With r²SCAN, we obtain for Ca2YIn2 (P4/mbm) an In–In nearest-neighbor distance of 3.13 Å, a minimum calcium–indium bond distance d$_{min}$ of 3.21 Å and a minimum yttrium–indium bond distance d$_{min}$ of 3.39 Å.